According to PBEsol+D3(BJ), an ultrathin sheet of monoclinic ordered SnS$_{1.5}$Se$_{0.5}$ in Pm (3 layers thick) (remark: doubtful: it includes the strain energy of another functional's geometry) has a cleaving energy of 0.65 J/m2.

According to DFT (LDA), an ultrathin sheet of graphite (C) in P6$_3$/mmc (4 layers thick) has a cleaving energy of 0.13 J/m2.

At the PBE+D3(BJ) level, an ultrathin sheet of monoclinic SnSSe in Cm (1L) shows a cleaving energy of 0.33 J/m2.

At the PET-OMAD-S+D3(BJ) (machine-learned potential) level, a sheet of Sn3GeS8 in P2/m (2 layers) shows a cleaving energy of 0.52 J/m2.